First-principles data

CoPt3 (Pmmm) / DFT (r2SCAN) / unit-cell volume 57.77 Å³ / number of formula units Z 1
MgV7O12 (P1) / PBE+U / unit-cell volume (20 atoms) 215.8 Å³ / volume per atom 10.79 Å³
LiZnFeO₃ (C2, no. 5) / DFT-PBEsol (remark: doubtful: it relaxed to a cell whose proportions differ from the given one's by over 8%) / unit-cell volume 109.6 Å³ / number of formula units Z 2
Na₂SnGeBr₆ (R3, no. 146) / r²SCAN+rVV10 / unit-cell volume (hexagonal axes) 959.4 Å³ / number of atoms in the cell 30
NbV₂Au₃ (P4/mmm, no. 123) / DFT-PBEsol / unit-cell volume 93.37 Å³ / number of formula units Z 1
SnSi₄C₅ (P3m1, no. 156) / MACE-MPA-0+D3(BJ) (machine-learned potential) / unit-cell volume 114.0 Å³ / number of formula units Z 1
half-Heusler MgAuSn (F-43m) / hybrid DFT (HSE06) / unit-cell volume (Z = 4) 268.0 Å³
Ga5Al3SiO14 (Cm) / DFT (r2SCAN) / unit-cell volume 458.6 Å³ / number of formula units Z 2
HfZrSbAs (P6₃mc, no. 186) / DFT (r2SCAN) / unit-cell volume 176.2 Å³ / number of atoms in the cell 8 / volume per atom 22.03 Å³
Li₄Ba (I4/mmm, no. 139) / DFT-PBE / unit-cell volume 307.0 Å³ / number of atoms in the cell 10
Ag₂GaBO₄ (I-4, no. 82) / BLYP / unit-cell volume 193.3 Å³ / number of atoms in the cell 16
AlIrCl₆ (R3, no. 146) / r²SCAN+rVV10 / unit-cell volume (hexagonal axes, 24 atoms) 527.0 Å³
rock-salt PbTe (Fm-3m) / SG4 / unit-cell volume 264.8 Å³ / number of atoms in the cell 8
HfTiZnCu (P4mm, no. 99) / DFT-PBEsol / unit-cell volume (Z = 1) 62.86 Å³
dichlorodifluoromethane (CCl₂F₂) (Fdd2, no. 43) / r²SCAN+D3(BJ) / unit-cell volume (40 atoms) 752.8 Å³ / volume per atom 18.82 Å³
SrNiSb₂O₆ (R3, no. 146) / DFT-PBEsol / unit-cell volume (hexagonal axes, Z = 3) 421.0 Å³
ordered Cs₀.₅Rb₀.₅Br (P4/mmm, no. 123) / DFT-PBEsol / unit-cell volume 174.2 Å³ / number of atoms in the cell 4 / volume per atom 43.56 Å³
In3AlP4 (I-42m) / DFT (LDA) / unit-cell volume 376.1 Å³ / number of formula units Z 2 / volume per atom 23.51 Å³
In₂GaN₃ (Pm, no. 6) / DFT-PBEsol / unit-cell volume 168.5 Å³ / number of formula units Z 2
PbSrTi₂O₆ (P4mm, no. 99) / SevenNet-l3i5 (machine-learned potential) / unit-cell volume 126.5 Å³ / number of atoms in the cell 10
Sr₂Ti₂O₅ (P4/mmm, no. 123) / LAK / unit-cell volume (Z = 1) 120.8 Å³ / volume per atom 13.42 Å³
TlTaWO₆ (Ima2, no. 46) / DFT (r2SCAN) / unit-cell volume (36 atoms) 564.8 Å³ / volume per atom 15.69 Å³
Zn₄S₂SeTe (P4mm, no. 99) / SCAN+rVV10 (remark: doubtful: the cell isn't fully relaxed) / unit-cell volume 156.4 Å³ / number of formula units Z 1
In₂Al₂N₃Sb (C2, no. 5) / PET-OMAD-S (machine-learned potential) / unit-cell volume (Z = 2) 258.7 Å³
GaAlNAs (Pmn2₁, no. 31) / DFT (r2SCAN) / unit-cell volume 124.8 Å³ / number of formula units Z 2 / volume per atom 15.60 Å³
Sc₃AsSe₆ (Cm, no. 8) / r²SCAN+rVV10 / unit-cell volume (20 atoms) 490.6 Å³
Ga5AlP4Sb2 (P3m1) / r²SCAN0 / unit-cell volume (12 atoms) 271.4 Å³
rhodium aluminide (RhAl) (P-6m2, no. 187) / PET-OMat-S (machine-learned potential) / unit-cell volume (2 atoms) 28.39 Å³
MgY₂Ag (P4/mmm, no. 123) / DFT (LDA) / unit-cell volume (4 atoms) 94.12 Å³
zirconium diselenide (ZrSe₂) (R-3m, no. 166) / optB88-vdW / unit-cell volume (hexagonal axes, 9 atoms) 238.8 Å³
BaSrSn (F-43m, no. 216) / MS2 / unit-cell volume 551.6 Å³ / number of formula units Z 4 / volume per atom 45.97 Å³
RbNaCuP (P2₁/m, no. 11) / hybrid DFT (HSE06) / unit-cell volume (8 atoms) 214.0 Å³ / volume per atom 26.75 Å³